r²SCAN gives Al₄Ga₄Mg₃ (Immm) a field gradient Vzz (Al) of -1.01 ×10²¹ V/m², a field gradient's asymmetry (Al) of 0.12, a quadrupole coupling size (Al) of 3.57 MHz and a highest NQR line (Al) of 1.07 MHz. r²SCAN predicts that SnCo₂YC (Cmcm) has a field gradient Vzz (Y) of 3.26 ×10²¹ V/m², a field gradient's asymmetry (Y) of 0.96, a field gradient Vzz (Co) of 5.71 ×10²¹ V/m², a field gradient's asymmetry (Co) of 0.30, a quadrupole coupling size (Co) of 58.0 MHz and a highest NQR line (Co) of 12.3 MHz. r²SCAN predicts that Yb₅Ge₃ (P6₃/mcm) has a field gradient Vzz (Ge) of 6.95 ×10²¹ V/m², a field gradient's asymmetry (Ge) of 0.17, a quadrupole coupling size (Ge) of 33.0 MHz and a highest NQR line (Ge) of 5.48 MHz. r2SCAN+rVV10 gives Ca₄Sr₂Sb₃F₂ (I4/mmm) a field gradient Vzz (Sr) of -0.55 ×10²¹ V/m², a field gradient's asymmetry (Sr) of 0.00, a quadrupole coupling size (Sr) of 4.03 MHz, a highest NQR line (Sr) of 0.672 MHz, a field gradient Vzz (Ca) of 2.07 ×10²¹ V/m² and a field gradient's asymmetry (Ca) of 0.01. r²SCAN predicts that In₃PtIr₂Mg₃ (P-62m) has a field gradient Vzz (Mg) of -1.31 ×10²¹ V/m², a field gradient's asymmetry (Mg) of 0.70, a quadrupole coupling size (Mg) of 6.31 MHz, a highest NQR line (Mg) of 1.76 MHz, a field gradient Vzz (In) of -7.40 ×10²¹ V/m² and a field gradient's asymmetry (In) of 0.47. r²SCAN predicts that InRh₂Ba (P6₃/mmc) has a field gradient Vzz (Ba) of -13.6 ×10²¹ V/m², a field gradient's asymmetry (Ba) of 0.00, a quadrupole coupling size (Ba) of 77.7 MHz, a highest NQR line (Ba) of 38.8 MHz, a field gradient Vzz (Rh) of 0.58 ×10²¹ V/m² and a field gradient's asymmetry (Rh) of 0.00. r2SCAN+rVV10 gives Cs3Ce2ZrS6 (C2/m) a field gradient Vzz (Zr) of 0.60 ×10²¹ V/m², a field gradient's asymmetry (Zr) of 0.82, a quadrupole coupling size (Zr) of 2.57 MHz and a highest NQR line (Zr) of 0.701 MHz. r2SCAN+rVV10 gives BiSrLiCl₆ (P-31c) a field gradient Vzz (Cl) of 9.56 ×10²¹ V/m², a field gradient's asymmetry (Cl) of 0.65, a quadrupole coupling size (Cl) of 18.9 MHz and a highest NQR line (Cl) of 10.1 MHz.